Q: What does r²SCAN+U give for magnesium vanadium oxide (Mg2VO4) (space group I41/amd)?
A: The elastic compliance sum S11 + S12 at 0 K is 3.49 1/TPa, the elastic compliance constant s13 at T = 0 K is -1.35 1/TPa and the elastic compliance constant s33 at T = 0 K is 4.52 1/TPa.

Task: estimate the r2SCAN result for tantalum gold carbide (Ta6Au7C4) (space group R3m).
Answer: enthalpy of formation -0.41 eV per atom